Rh₉Ir₂Cu (P4/mmm, no. 123) was studied in r2SCAN, where its Drude plasma energy ħΩ_p equals 5.64 eV, its root-mean-square Fermi velocity equals 3.87 ×10⁵ m/s, its ρ0 × λ equals 6.70 ×10⁻¹⁶ Ω m², its smallest principal plasma frequency equals 4.00 eV, its ħω_p (max) equals 6.30 eV and its ρ0λ along the best axis equals 5.68 ×10⁻¹⁶ Ω m².
BaSrAuI (R3m, no. 160) was studied in r2SCAN+rVV10, where its cell volume per atom equals 39 A^3/atom.
Tl₃ScPa₂Te₆ (C2/m, no. 12) was studied in r2SCAN+rVV10, where its magnetization equals 0.12 T and its spin polarization at the Fermi level equals 100 %.
Nb₂SiS₁₀ (P2₁2₁2, no. 18) was studied in HSE06, where its calculated monolayer band gap equals 1.14 eV.
Within r2SCAN, La₆CoSn₂ (Fm3̄m, no. 225) is found to have an orbital-resolved DOS at EF for La 5d (eV⁻¹ per La atom) of 0.69, an orbital-resolved DOS at EF for La 4f (eV⁻¹ per La atom) of 0.089, an orbital-resolved DOS at EF for Co 3d (eV⁻¹ per Co atom) of 0.31, an orbital-resolved DOS at EF for Sn 5s (eV⁻¹ per Sn atom) of 0.004 and an orbital-resolved DOS at EF for Sn 5p (eV⁻¹ per Sn atom) of 0.10.
TaP₂O₇ (P2₁, no. 4) was studied in r2SCAN, where its G-modulus equals 34.1 GPa, its E equals 87.2 GPa, its ν equals 0.28, its crystal density equals 4.21 g/cm³, its incompressibility K equals 48.1 GPa and its universal elastic anisotropy (AU) equals 5.6.
ordered Sn₀.₅Ge₀.₅Te (R3̄m, no. 166) was studied in HSE06 with spin–orbit coupling, where its intrinsic σ/τ at 300 K equals 0.028 ×10¹⁸ per Ω m s, its intrinsic σ/τ at 600 K equals 0.79 ×10¹⁸ per Ω m s and its intrinsic σ/τ at 900 K equals 4.0 ×10¹⁸ per Ω m s.
Within r2SCAN, BaCa3Mg (Pm-3m) is found to have a Drude plasma energy ħΩ_p of 1.81 eV, a root-mean-square Fermi velocity of 2.22 ×10⁵ m/s, a ρ0 × λ of 38.8 ×10⁻¹⁶ Ω m² and a spin polarisation of the current of -15 %.
Within r2SCAN+U, Mn₃TiO₈ (P1̄, no. 2) is found to have a B0 of 180 GPa.
Within vdW-DF-cx, PtPdSi (P4/nmm, no. 129) is found to have a calculated Eg of 0.0 eV.
Within r2SCAN, Zr₇Zn (P4/mmm, no. 123) is found to have a shortest Zr–Zn distance of 3.10 angstrom and a distance between nearest zirconium atoms of 3.10 angstrom.
BaBi₂S₄ (Cmcm, no. 63) was studied in r2SCAN+rVV10, where its C11 equals 108 GPa, its C12 equals 45.8 GPa, its C13 equals 37.0 GPa, its C22 equals 81.0 GPa, its C23 equals 52.6 GPa and its C33 equals 86.0 GPa.
C on N's site in LaMg2NbN4 (Pmn21) (site 2a at 0 0.14 0.53) was studied in r2SCAN with HSE06 band edges, where its (0/1-) CTL above the VBM equals 1.49 eV and its (0/1-) CTL below the CBM equals 2.02 eV.
Ti₄CoAg (P4/mmm, no. 123) was studied in r2SCAN (remark: the magnetic order is undecided), where its largest atom-resolved magnetic moment equals 1.20 Bohr magnetons, its magnetization equals 0.06 T, its spin polarization ratio at the Fermi energy (absolute value) equals 6 % and its magnetic energy difference ΔE = E_other − EFM (lowest-energy other order) equals 1 meV per magnetic atom.
Y2CuGa2 (P4/mbm) was studied in r2SCAN, where its formation energy per atom equals -0.5 eV per atom.
Within r2SCAN, Hf2V3Ru (P63/mmc) is found to have a reflectivity at 450 nm of 57 %, a reflectivity at 550 nm of 59 %, a reflectivity at 633 nm of 63 % and a reflectivity at 650 nm of 64 %.
Fr₂CoSiO₄ (Cmc2₁, no. 36) was studied in r2SCAN+U, where its effective mass of electrons equals 0.39 m0.
AuZn₄Ga (Imma, no. 74) was studied in r2SCAN, where its Re(ε) at 633 nm equals -16 and its imaginary part of the dielectric function at 633 nm equals 33.
Within r2SCAN with HSE06 band edges, the GdSi–Si (110) interface, with segregated Se (remark: this method failed a lab check: a barrier's change on adding atoms; 4f levels left out) is found to have an electron injection barrier of 0.460 eV and a hole injection barrier of 0.659 eV.
Within HSE06, Rb₂Cu₂PaSe₄ (C2/m, no. 12) is found to have a calculated smallest direct band-gap energy Eg,dir of 1.68 eV.
Within r2SCAN+rVV10, the 121Sb Mössbauer resonance in Sr₃GaSb₃ (P2₁/c, no. 14) is found to have a mean IS (vs. InSb) of 0.95 mm/s.
Within r2SCAN+rVV10, La5InTe4 (I4/m) is found to have a La 5d PDOS per atom integrated over occupied states of 2.1, a normalized first moment of the occupied La 5d projected density of states about EF of -2.66 eV, a La 4f PDOS per atom integrated over occupied states of 0.2, a normalized first moment of the occupied La 4f projected density of states about EF of -2.01 eV, an In 5s PDOS per atom integrated over occupied states of 1.2 and a normalized first moment of the occupied In 5s projected density of states about EF of -5.12 eV.
Within r2SCAN+rVV10, CoSb2O3At2 (P-1) is found to have a magnitude of the Co spin magnetic moment with spin-orbit coupling of 2.39 Bohr magnetons.
Within PBEsol, HfTiWPd (P4mm) is found to have a formation energy per atom of -0.4 eV per atom.
Pnma NiGe(001) on I41/a CaZnF4(001) was studied in r2SCAN+rVV10, where its shortest film–substrate distance equals 1.88 angstrom and its interfacial dipole equals 0.37 eV.
Nitrogen incorporated on the oxygen sublattice in Na₈Ga₂O₇ (P2₁/c, no. 14) (4e (0.4, 0.7, 0.72)) was studied in HSE06, where its (0/1-) CTL above the VBM equals 2.46 eV and its (0/1-) CTL below the CBM equals 1.52 eV.
Y₂AgAl₃ (Cm, no. 8) was studied in r2SCAN, where its C46 equals 4.4 GPa.
Within r2SCAN+rVV10, RbKSe₅ (Cm, no. 8) is found to have an effective mass of conduction electrons along a direction inclined 17° to the reciprocal lattice vector a* of 0.22 m0, a b-axis electron effective mass of 1.7 m0 and an effective electron mass at 17° to the c direction of 2.4 m0.
Barium incorporated on the francium sublattice (next to 3 Cl and 3 H) in Fr₃HCl₂ (P3̄m1, no. 164) (1 out of 12) was studied in r2SCAN (remark: doubtful: the cell, or its vacuum, may be too small for this result), where its calculated max. energy gap near EF equals 2.488 eV and its calculated occupied-unoccupied gap equals 0.067 eV.
Within r2SCAN+U, LiNpBr6 (R-3) is found to have a Np 6d PDOS per atom integrated over occupied states of 2.4, a Np 5f PDOS per atom integrated over occupied states of 3.8, a VBM-referenced center of mass of the occupied Np 5f partial DOS of -1.15 eV, a Br 4p PDOS per atom integrated over occupied states of 5.2 and a VBM-referenced center of mass of the occupied Br 4p partial DOS of -1.25 eV.
MgWRu₂ (Fm3̄m, no. 225) was studied in r2SCAN, where its Drude plasma energy ħΩ_p equals 2.24 eV, its root-mean-square Fermi velocity equals 5.18 ×10⁵ m/s and its ρ0 × λ equals 53.5 ×10⁻¹⁶ Ω m².
RbAuBr₃ (C2/m, no. 12) was studied in r2SCAN+rVV10, where its energy separation ΔE to the next valence band equals 0.74 eV.